Ba3InSe4Br (space group I4/mcm), Mg(In) | r2SCAN+rVV10 with HSE06 band edges | unpaired electron number in the q = +1 state 0.00 | unpaired electron number in the q = 0 state 1 | unpaired electron number in the q = -1 state 0.00
BiRuSe(001) surface (space group P2_1/c) | r2SCAN meta-GGA | surface energy 1.00 J m⁻²
rubidium auride (RbAu) (space group Cmcm) | HSE06 hybrid DFT | calculated E_g^dir 0.31 eV | bandgap calculated with spin–orbit coupling (SOC) 0.30 eV
barium magnesium carbonate (BaMg(CO3)2) (space group R-3m), (10-14)-oriented surface, O termination above 2 O | r2SCAN meta-GGA | surface relaxation Δz of the outer O atoms (relative to the slab center, outward positive) -0.08 Å
BaTaIrO6 (space group P312) | DFT-LDA | calculated energy band gap 0.00 eV
SrPt4Si4 (space group I4/m) | r2SCAN meta-GGA | absorption cross section per unit volume of a small sphere in water from 400 to 700 nm 7.9 μm²/μm³ | absorption cross section per unit volume of a small sphere in water from 700 to 1350 nm 5.7 μm²/μm³
CaMnSn (space group P4/nmm), (100) surface, ending in CaMnSn over CaMnSn, from the bulk band edges | r2SCAN meta-GGA | surface electron affinity 3.34 eV
Sc3PdO (space group I4/mcm) | r2SCAN meta-GGA | R(450 nm) 42 % | R(550 nm) 40 % | R(633 nm) 43 % | R(650 nm) 44 %
ZrSn2PtSe8 (space group P2/m) | vdW-DF2 | calculated energy band gap 0.00 eV
CaY4Si3O13 (space group P63) | r2SCAN meta-GGA | energy above the hull (EAH) 0.0 meV per atom | cohesive energy (E_coh) 6.89 eV atom⁻¹ | D_calc 4.45 g/cc
ZrPt6Si4 (space group P-6m2) | MACE-MPA-0 (machine-learned potential) | Hill-averaged shear modulus G_H 38.08 GPa | Young's modulus (Voigt–Reuss–Hill average) 107.2 GPa | c11 251.0 GPa | c12 186.3 GPa | c13 162.5 GPa | c33 224.8 GPa
lead formate (C2H2O4Pb) (space group P2_12_12_1) | r2SCAN+rVV10 | calculated energy band gap 4.13 eV
TiS3(101) (P2_1/m)/CdP2(100) (Pna2_1) heterojunction | r2SCAN+rVV10 with HSE06 band edges | valence-band edge of TiS3 above that of CdP2 -0.486 eV | conduction-band edge of TiS3 above that of CdP2 -1.52 eV
Ba5GeSi2 (space group I4/mcm) | r2SCAN meta-GGA | ⟨ε_2^inter⟩ (800–2500 nm) 13
SrScO(AsO4) (space group C2/c) | r2SCAN shifted to the HSE06 gap | threshold energy for direct absorption of 1 per micrometer 5.10 eV | calculated E_onset − E_g 0.34 eV | threshold energy for direct absorption of 10 per micrometer 6.43 eV | coefficient of direct absorption for 589 nm light 0.00 per μm | theoretical maximum power conversion efficiency of a 0.5 μm thick solar cell from direct absorption 0.0 %
NiAlON (space group P4/nmm) | r2SCAN meta-GGA | absorptive part of the interband relative permittivity at 3 eV 5.4 | absorptive part of the interband relative permittivity at 5 eV 0.98
MgMnV2O6 (space group C2/c) | r2SCAN+SOC | spin magnetization μ₀M 0.71 T
AuAgIn4 (space group P4/mmm) | HSE06 hybrid DFT | minimum optical phonon frequency ω_min at the Γ point (imaginary modes negative) 53.35 cm⁻¹
Ni2SbSe2 (space group P6_3/mmc) | r2SCAN+rVV10 | occupation n_3d per Ni atom 8.8 | occupied Ni 3d band center relative to the Fermi level -2.19 eV | occupation n_5s per Sb atom 1.7 | occupied Sb 5s band center relative to the Fermi level -10.02 eV | occupation n_5p per Sb atom 3.3 | occupied Sb 5p band center relative to the Fermi level -4.34 eV
Sr2LaPd4Ge4 (space group Immm) | r2SCAN meta-GGA | L* value 77 | a* -2 | yellowness (b*) 14 | chroma C* 14
Co4CuAgAl2 (space group Cmmm), +3% (001) biaxial strain | PET-OMat-S (machine-learned potential) (remark: without LO-TO splitting) | highest optical phonon frequency at Γ 339 cm⁻¹
Tl2Cu2MnS4 (space group C2/m) | r2SCAN meta-GGA | electronic density of states N(E_F) with SO coupling 0.33 per eV per atom
Ni4AlSi3 (space group R3) | r2SCAN meta-GGA | C15 3.9 GPa
ScNi5Al7 (space group Imm2) | r2SCAN meta-GGA | absorptive part of the interband relative permittivity at 0.5 eV 105 | absorptive part of the interband relative permittivity at 0.75 eV 69 | absorptive part of the interband relative permittivity at 1 eV 48 | absorptive part of the interband relative permittivity at 1.25 eV 33 | absorptive part of the interband relative permittivity at 1.5 eV 24 | absorptive part of the interband relative permittivity at 2 eV 16